First-principles data

Compound & Symmetry & Functional & Remark & Result \\
\hline
Mg$_{2}$O$_{4}$Ti & Pbam & r2SCAN & - & net magnetic moment 0.00 μB per formula unit \\
HfSn$_{3}$ & Pmma & r2SCAN & - & total magnetic moment 0.00 μB/formula unit \\
CsNiCl3 & P63/mmc & PBE & - & magnetic moment 0.00 μB/formula unit \\
B$_{2}$BaIr$_{2}$ & Fddd & r2SCAN & - & magnetic moment per formula unit 0.00 μB \\
F$_{4}$MgSn & P$\bar{1}$ & r2SCAN & - & magnetic moment 0.00 μB/formula unit \\
Br$_{2}$La$_{2}$Te & R$\bar{3}$m & r²SCAN+rVV10 & - & magnetic moment 0.00 μB/formula unit \\
HoPtSi & Pnma & TASK & other calculations of this phase find no net moment & net moment 3.94 μB/formula unit \\
Ni$_{2}$ScTi$_{2}$ & P4/mbm & r2SCAN & - & net moment per formula unit 0.56 μB \\